Calculated properties

Q: What does r2SCAN+rVV10 give for tetragonal TlInTe2 (I4/mcm)?
A: The net magnetization is 0.00 μB per atom.